First-principles data

Calculations on Sc3BiN in Pm-3m with r2SCAN yield a mean atomic volume of 18.1 A^3/atom. With r2SCAN+U+rVV10 shifted to the HSE06 gap, we obtain for Tl₂CrUCl₈ in No. 2 a calculated offset of the absorption onset above the band gap of 0.00 eV, a lowest photon energy with direct absorption coefficient α_dir ≥ 10 μm⁻¹ of 2.53 eV, an absorption coefficient at 589 nm from direct transitions of 0.00 per μm and a η_max of an ideal 0.5 μm thick solar cell (direct transitions only) of 6.3 %. With r2SCAN, we obtain for AgCu₂PSe₄ in No. 121 an electron eff. mass (ab plane) of 0.13 m_e and a conduction-band effective mass along c of 0.096 m_e. With r2SCAN with HSE06 band edges, we obtain for the Fe₃Pt/SiGe(001) interface (remark: this method failed its lab check) an electron Schottky barrier of 0.65 eV and a hole Schottky barrier of 0.38 eV. Calculations on Ag₃InZrTe₄ in No. 215 with r2SCAN+rVV10 yield an Ag 4d orbital occupancy per atom of 9.9, a centroid of the occupied Ag 4d PDOS (E_VBM = 0) of -3.89 eV, an In 5s orbital occupancy per atom of 1.8, a centroid of the occupied In 5s PDOS (E_VBM = 0) of -3.16 eV, an In 5p orbital occupancy per atom of 1.2 and a Zr 4d orbital occupancy per atom of 3.1. Calculations on ZnF₆ in No. 2 with r2SCAN+rVV10 yield a single-crystal elastic constant C11 of 109 GPa, a single-crystal elastic constant C12 of 12.8 GPa, a single-crystal elastic constant C13 of 21.5 GPa, a single-crystal elastic constant C22 of 25.9 GPa, a single-crystal elastic constant C23 of 9.1 GPa and a single-crystal elastic constant C33 of 57.6 GPa. Calculations on Li5Au2Tl in I4/mmm with r2SCAN yield a ⟨q_Bader⟩(Li) of 0.86 e, a ⟨q_Bader⟩(Au) of -1.25 e and a ⟨q_Bader⟩(Tl) of -1.77 e. With r2SCAN, we obtain for Fe₃Co₄ in No. 166 a magnetization of 2.35 T and a spin polarisation at the Fermi level of -44 %. Calculations on p-type carriers in LaScTeO₆ in No. 163 with HSE06+SOC yield a peak τ-scaled power factor σS²/τ at 300 K of 11 ×10¹⁰ W/(m K² s), a peak τ-scaled power factor σS²/τ at 600 K of 16 ×10¹⁰ W/(m K² s) and a peak τ-scaled power factor σS²/τ at 900 K of 17 ×10¹⁰ W/(m K² s). Calculations on Mg₂VO₄ in No. 139 with r2SCAN+U (remark: the magnetic order is undecided) yield a total magnetic moment per atom of 0.00 μ_B/atom. With r2SCAN, we obtain for VZn₅ in No. 65 a mass density of 7.596 g cm⁻³, an average nearest-neighbor distance ⟨d_NN⟩ of 2.598 Å, an a of 3.824 Å, a lattice constant b of 11.08 Å, a unit-cell parameter c of 3.898 Å and an average distance from the V site to its 12 nearest neighbors of 2.687 Å. Calculations on RbKTi₄(PO₄)₆ in No. 148 with HSE06 yield a calculated VBM–CBM gap of 4.49 eV. Calculations on cobalt monophosphide (CoP) in No. 62 with vdW-DF3-opt2 yield a spin moment per Co atom of 0.00 Bohr magnetons. With r2SCAN+rVV10, we obtain for Fr₃AuPo in No. 176 a Fr-site V_zz of -12.5 ×10²¹ V/m², a Fr quadrupolar asymmetry parameter η_Q of 0.25, a Po-site V_zz of -9.86 ×10²¹ V/m² and a Po quadrupolar asymmetry parameter η_Q of 0.00. With r2SCAN, we obtain for Sr3WO6 in R-3 an energy above the convex hull of 22 meV atom⁻¹, a cohesive energy E_c of 6.01 eV per atom, a mass density of 5.63 g cm⁻³ and a formation energy with SOC of -2.966 eV per atom. With r2SCAN, we obtain for Ni₅Pd₆Cu in No. 71 a nickel 3d density of states at the Fermi energy per eV per nickel atom of 1.62, a palladium 4d density of states at the Fermi energy per eV per palladium atom of 0.63 and a copper 3d density of states at the Fermi energy per eV per copper atom of 0.26. With r2SCAN+SOC, we obtain for holes in BiGaRh2S6 in P21/m (remark: The undoped crystal's own electrons and holes change the coefficient by 10 μV/K or more up to 10¹⁸ per cm³ at 600 K and up to 10¹⁹ at 900 K, and the second set's often at heavier doping and lower temperature too. Those values hang on the gap, and on giving electrons and holes the same relaxation time. r2SCAN usually makes a gap too narrow. HSE06 gives these bands a gap of 1.55 eV) a Seebeck coefficient at 600 K and a carrier concentration of 1e+18 cm⁻³ of 611 uV/K, a Seebeck coefficient at 600 K and a carrier concentration of 1e+19 cm⁻³ of 428 uV/K, a Seebeck coefficient at 600 K and a carrier concentration of 1e+20 cm⁻³ of 234 uV/K and a Seebeck coefficient at 600 K and a carrier concentration of 1e+21 cm⁻³ of 81 uV/K. Calculations on VMn₂Ga₅ in No. 139 with r2SCAN yield an average interband dielectric loss factor ε″ over the 800–2500 nm band of 35. With strained cells' levels (r2SCAN, without spin-orbit coupling), we obtain for hexagonal antiperovskite Ba₃BiN (temperature: 600, bands: hse06, carriers: holes, doping: 19) a valence-band deformation potential of 1.5 eV. Calculations on Sr2MgIn3 in Fmmm with r2SCAN yield a reflectance at a wavelength of 450 nm of 53 %, a reflectance at a wavelength of 550 nm of 57 %, a reflectance at a wavelength of 633 nm of 63 % and a reflectance at a wavelength of 650 nm of 64 %. With r2SCAN, we obtain for HfMoSn₄ in No. 140 a Hf 5d orbital occupancy per atom of 2.9, an occupied Hf 5d band centre relative to E_F of -2.51 eV, a Mo 4d orbital occupancy per atom of 5.5, an occupied Mo 4d band centre relative to E_F of -1.98 eV, a Sn 5s orbital occupancy per atom of 1.4 and an occupied Sn 5s band centre relative to E_F of -7.30 eV. With r2SCAN+U, we obtain for a neutral vacancy on the O sublattice (V_O) in ferric titanate (Fe₂TiO₅) in No. 15 (Wyckoff position 8f (0.08, 0.33, 0.45), in the O-rich limit) a change in total magnetic moment of 0.0 Bohr magnetons. Calculations on Sr₂BiNbO₆ in No. 201 with r2SCAN yield a valence-band separation E_v1 − E_v2 of 0.03 eV. Calculations on BaMn2Bi2 in P-3m1 with SevenNet-0 (machine-learned potential) (remark: not the ground state) yield a frequency of the lowest Γ-point optical mode (negative values denote imaginary frequencies) of 30.79 cm^-1. Calculations on rhombohedral TlBiS₂(101̄4)/cubic GaAs(110), fit 3 with r2SCAN+rVV10 with HSE06 band edges yield a valence-band offset (TlBiS₂ minus GaAs) of -0.0435 eV and a conduction-band offset (TlBiS₂ minus GaAs) of -0.953 eV. With OFR2, we obtain for Zr₃Au in No. 223 (lattice fixed to that of Ti₃Au) a D(E) averaged from about 0.2 eV below to about 0.2 eV above E_F of 0.842 states/eV per atom. With PBEsol+SOC, we obtain for Fe₂CoZn in No. 99 a total magnetic moment per atom of 1.59 μ_B/atom. With r2SCAN, we obtain for Nb₆RuIr in No. 200 an unscreened free-electron (Drude) plasma energy of 4.65 eV, an energy of the lowest plasmon mode of 16.16 eV, a plasmonic quality factor −ε_1/ε_2 at 633 nm of 0.12, a total solar absorptance of an opaque surface of 33 %, a visible light transmittance of a 10 nm film of 10 % and an average interband dielectric loss factor ε″ over the 800–2500 nm band of 60. With r2SCAN+U, we obtain for AcFeSbO6 in P-31c a site-resolved magnetic moment (Fe) of 3.40 Bohr magnetons. Calculations on CaNpVO₆ in No. 15 with r2SCAN yield an energy above the convex hull of 67 meV atom⁻¹, a cohesive energy E_c of 6.19 eV per atom, a mass density of 5.29 g cm⁻³ and a formation energy with SOC of -3.071 eV per atom. Calculations on Ti(0001)/1L GeS with r2SCAN+rVV10 (remark: the sheet didn't stay whole) yield a rigid work of separation of 5.25 J/m^2, a contact work function of 4.63 eV and a change in vacuum level upon adsorption of the 2D material of 0.227 eV. Calculations on C₈H₁₄Cl₂N₂O₂Pd in No. 2 with r2SCAN+rVV10 shifted to the HSE06 gap yield a lowest photon energy with direct absorption coefficient α_dir ≥ 1 μm⁻¹ of 4.18 eV, a calculated offset of the absorption onset above the band gap of 0.08 eV, a lowest photon energy with direct absorption coefficient α_dir ≥ 10 μm⁻¹ of 5.18 eV, an absorption coefficient at 589 nm from direct transitions of 0.00 per μm and a η_max of an ideal 0.5 μm thick solar cell (direct transitions only) of 0.0 %.